| compound | space group | case | functional | remark | result |
|---|---|---|---|---|---|
| monoclinic SnTi2ZrS8 | C2/m | strained +1.5% in shear between [010] and [001] | PBEsol | - | electronic DOS in a window of about ±0.4 eV centered on the Fermi energy 0.214 states/eV per atom; elastic strain energy 0.264 meV/atom; τ 0.268 GPa |
| Ba2HfNbO6 | I4/mmm | Se substituting for O, 1 in 18 | r²SCAN | - | electronic DOS in a window of about ±0.4 eV centered on the Fermi energy 0.264 states/eV per atom |
| tetragonal MnTa3 | P4/mmm | zirconium-on-tantalum substitution (13-fold site), sublattice concentration 1/24 | r²SCAN | - | electronic DOS in a window of about ±0.4 eV centered on the Fermi energy 0.691 states/eV per atom |
| trigonal Ni7Ge2Si2 | P3m1 | - | r²SCAN | - | electronic DOS in a window of about ±0.4 eV centered on the Fermi energy 0.502 states/eV per atom |
| monoclinic PtV2Nb2 | P2/m | superlattice with a 1 + 1 repeat | r²SCAN | - | electronic DOS in a window of about ±0.4 eV centered on the Fermi energy 1.087 states/eV per atom |
| rhombohedral Mo12Sr2PS15 | R3 | - | HSEsol | - | electronic DOS in a window of about ±0.4 eV centered on the Fermi energy 0.353 states/eV per atom |
| BaMg5Ga2 | Immm | - | mTASK | - | electronic DOS in a window of about ±0.4 eV centered on the Fermi energy 0.332 states/eV per atom |
| rhombohedral Ni3Pt2Co2 | R-3m | - | PBEsol | - | electronic DOS in a window of about ±0.4 eV centered on the Fermi energy 1.289 states/eV per atom; spin polarisation of the electronic states near the Fermi level -63.72 %; arithmetic mean of the Voigt and Reuss shear moduli 113.8 GPa; Young's modulus (Voigt–Reuss–Hill average) 295.2 GPa; elastic constant C11 437.0 GPa; elastic constant C12 171.2 GPa |
| tetragonal Mn2Mo2VTaGe2 | P-4m2 | superlattice with a 1 + 1 repeat | r²SCAN | doubtful | electronic DOS in a window of about ±0.4 eV centered on the Fermi energy 0.515 states/eV per atom; spin polarisation of the electronic states near the Fermi level -81.21 %; maximum local spin moment 2.232 μB |
| orthorhombic Si | Cmmm | - | HSE06 | - | electronic DOS in a window of about ±0.4 eV centered on the Fermi energy 0.309 states/eV per atom; ω_max(Γ) of the simulation cell 360.8 1/cm |
| monoclinic Cu3AsSeS3 | Cm | - | PBEsol | - | electronic DOS in a window of about ±0.4 eV centered on the Fermi energy 0.319 states/eV per atom |
| TaAlSi | Pmn21 | 2 + 2 superlattice | HSE06 | - | electronic DOS in a window of about ±0.4 eV centered on the Fermi energy 0.227 states/eV per atom |
| orthorhombic Ni5Fe | Amm2 | - | r²SCAN+rVV10 | - | electronic DOS in a window of about ±0.4 eV centered on the Fermi energy 0.986 states/eV per atom; spin polarisation of the electronic states near the Fermi level -70.16 %; maximum local spin moment 3.019 μB |
| PtAl | P4/nmm | - | PBEsol | - | electronic DOS in a window of about ±0.4 eV centered on the Fermi energy 0.288 states/eV per atom |
| cubic SnCu4Mg4Sb3 | P-43m | - | PBEsol | - | electronic DOS in a window of about ±0.4 eV centered on the Fermi energy 0.235 states/eV per atom; ω_max(Γ) of the simulation cell 240.9 1/cm; energy relative to the composition-weighted average of MgCuSn and MgCuSb in their F-43m forms -1.092 meV/atom |
| orthorhombic Nb13Ti3 | Amm2 | tantalum-on-niobium substitution (site 3 of 7), sublattice concentration 1/26 | rev-vdW-DF2 | - | electronic DOS in a window of about ±0.4 eV centered on the Fermi energy 1.509 states/eV per atom |
| tetragonal AlGaCu | P4/nmm | neutral copper on the aluminum site, 24-site supercell | HSE06 | - | electronic DOS in a window of about ±0.4 eV centered on the Fermi energy 0.257 states/eV per atom |
| orthorhombic Sn4PdLa | Cmcm | - | GAM | - | electronic DOS in a window of about ±0.4 eV centered on the Fermi energy 0.556 states/eV per atom |
| tetragonal Al2RhRu2Nb | P4mm | gold-on-ruthenium substitution (8-fold site), sublattice concentration 1/8 | LDA | - | electronic DOS in a window of about ±0.4 eV centered on the Fermi energy 0.499 states/eV per atom |
| Cr2Cu2SbS6 | C2/m | spins up-up-down | LDA | - | electronic DOS in a window of about ±0.4 eV centered on the Fermi energy 0.219 states/eV per atom; spin polarisation of the electronic states near the Fermi level 5.08 %; maximum local spin moment 2.608 μB; relative energy (ferromagnetic start = 0) 119.9 meV per Cr atom |
| HfRuGe | Ima2 | - | r²SCAN-L | - | electronic DOS in a window of about ±0.4 eV centered on the Fermi energy 0.374 states/eV per atom |
| tetragonal Ag3Cr | I4/mmm | - | mBEEF | - | electronic DOS in a window of about ±0.4 eV centered on the Fermi energy 0.281 states/eV per atom; maximum local spin moment 4.064 μB |
| monoclinic La3P2Se | C2/m | - | r²SCAN | - | electronic DOS in a window of about ±0.4 eV centered on the Fermi energy 0.330 states/eV per atom; ω_max(Γ) of the simulation cell 266.0 1/cm |
| tetragonal RhLaSi3 | I4mm | neutral lanthanum monovacancy, 25-site supercell | PBEsol | - | electronic DOS in a window of about ±0.4 eV centered on the Fermi energy 0.349 states/eV per atom |